DFT results

DFT (PBEsol) gives TiCr2MnO8 (space group No. 8) a cell volume V of 263.4 Å³ and a number of atoms in the cell of 24.
DFT (PBE) predicts that RuCoAl2 (space group No. 123) has a cell volume V of 50.84 Å³, a number of atoms in the cell of 4 and a volume per atom of 12.71 Å³.
HSE06 hybrid DFT gives LiAgGa2Te4 (space group I-4) a cell volume V (Z = 2) of 485.9 Å³.
PET-OMAD-S (machine-learned potential) predicts that Zn4SeTe3 (space group No. 115) has a cell volume V of 212.3 Å³, a number of formula units Z of 1 and a volume per atom of 26.54 Å³.
MACE-MPA-0 (machine-learned potential) predicts that Nb2AlMo (space group No. 123) has a cell volume V (4 atoms) of 67.54 Å³ and a volume per atom of 16.88 Å³.
r2SCAN+rVV10 gives Y4GeSb2Se (space group No. 10) a cell volume V (8 atoms) of 216.3 Å³.
rVV10 predicts that Au2Al2SeTe3 (space group No. 156) has a cell volume V (8 atoms) of 226.5 Å³.
r2SCAN+SOC gives Ir2ZnGa (space group P4/mmm) a cell volume V of 54.55 Å³, a number of atoms in the cell of 4 and a volume per atom of 13.64 Å³.